DFT results

formula	symmetry	functional	unscreened plasma energy of free electrons [eV]	least unscreened plasma energy over polarisations [eV]	lowest plasmon [eV]	sunlight absorbed by an opaque piece [%]	daylight through a 10 nm film [%]	width of hyperbolic range [eV]
orthorhombic Ta₄GeC₂	Cmcm, orthorhombic	r²SCAN	3.30	2.93	22.02	41	19	0.00
hexagonal Hf₃Zr₃CuSb₂	P-62m, hexagonal	r²SCAN	2.89	1.85	17.57	47	24	0.00